Simulation summary

double perovskite Ba2MgMoO6, N_{O} defect; r2SCAN with HSE06 band edges (remark: further charges may be stable); (3+/2+) defect level below the bottom of the conduction band: 2.85 eV
Hg2GeO4 (Fddd), V on Ge's site; r2SCAN+rVV10 with HSE06 band edges; (+/0) defect level below the bottom of the conduction band: 0.04 eV